Computed values

Formula	Symmetry	Method	Result
CaCu4In	F-43m	DFT (r2SCAN)	volume of the conventional unit cell (Z = 4) 372.7 Å³
Be2Ni	Fd-3m	DFT (r2SCAN)	volume of the conventional unit cell (Z = 8) 199.2 Å³; volume per atom 8.300 Å³
Ba3Ge4	Immm	DFT (r2SCAN)	volume of the conventional unit cell 428.1 Å³; number of atoms in the cell 14
Zn2TeS	I-42d	hybrid DFT (HSE06)	volume of the conventional unit cell 385.6 Å³; number of formula units Z 4
BiSrO3	P21/c	r²SCAN+rVV10	volume of the conventional unit cell 307.2 Å³; number of formula units Z 4
Al2CaGe2O8	P-3	SevenNet-l3i5 (machine-learned potential)	volume of the conventional unit cell 184.0 Å³; number of formula units Z 1
NaSe	P63/mmc	DFT (PBEsol)	volume of the conventional unit cell (8 atoms) 198.6 Å³; volume per atom 24.82 Å³
AlCu2BaS4	I-42m	vdW-DF-C09	volume of the conventional unit cell (Z = 2) 330.3 Å³